At the r²SCAN level, S2ScTl (P63/mmc) shows a 6s-projected electron count per Tl site in the occupied bands of 1.8, a thallium 6s band centre (filled states only, valence band top at zero) of -4.93 eV, a 6p-projected electron count per Tl site in the occupied bands of 0.9, a 3d-projected electron count per Sc site in the occupied bands of 1.6, a 3p-projected electron count per S site in the occupied bands of 4.8 and a sulfur 3p band centre (filled states only, valence band top at zero) of -2.78 eV.

According to r2SCAN+rVV10, CdMgTe2 (Pmn21) has a linear pressure coefficient of Eg of 89.9 meV/GPa, a theoretical dE_g/d ln V of -3.62 eV, a theoretical derivative of the smallest direct gap with respect to ln V of -3.62 eV and a bulk modulus −V(∂P/∂V) of 40.3 GPa.

At the r²SCAN level, Mn5Co3 (Cmmm) shows an average atomic basin volume of manganese from Bader analysis of 11.7 Å3 and an average atomic basin volume of cobalt from Bader analysis of 13.1 Å3.

At the r2SCAN+rVV10 level, In3LaSe6 (P21/m) shows a shear modulus of elasticity of 22.4 GPa, a Young's modulus (Y) of 59.7 GPa, a Poisson ratio (ν) of 0.33, a ρ of 6.22 g/cm3, a bulk modulus −V(∂P/∂V) of 59.0 GPa and a universal elastic anisotropy index of 0.50.

According to r2SCAN+U, Cs2Cu2F6Ni (C2/m) has a maximum spin moment within an atomic sphere of 1.74 Bohr magnetons.

At the r2SCAN+rVV10 level, Br6In2Th (C2/c) shows a theoretical minimum vertical band gap in the presence of SOC of 2.93 eV.

At the HSE level, CaN2Zr (R-3m) shows a mean atomic volume of 13 A^3/atom.

According to r²SCAN, Al5CeCu2 (Immm) has a density of states at the Fermi level of 0.32 per eV per atom.